Simulation summary

* CdGeO3 ilmenite in R-3, no. 148, T = 600 K: r2SCAN median mean free path of heat-carrying phonons 24 nm, κ-weighted median phonon speed 3.3 km s⁻¹, median lifetime of the phonons responsible for heat conduction 6.9 ps
* Dy2OS2 in P2_1/c, no. 14, T = 600 K: r2SCAN median mean free path of heat-carrying phonons 20 nm, κ-weighted median phonon speed 2.3 km s⁻¹, median lifetime of the phonons responsible for heat conduction 7.8 ps
* Mg6ZrS8 in Fm-3m, no. 225, T = 300 K: r2SCAN median mean free path of heat-carrying phonons 20 nm, κ-weighted median phonon speed 3.3 km s⁻¹, median lifetime of the phonons responsible for heat conduction 5.2 ps
* Ca4SbNTe in Cmcm, no. 63, T = 300 K: r2SCAN+rVV10 median mean free path of heat-carrying phonons 44 nm, κ-weighted median phonon speed 2.5 km s⁻¹, median lifetime of the phonons responsible for heat conduction 14 ps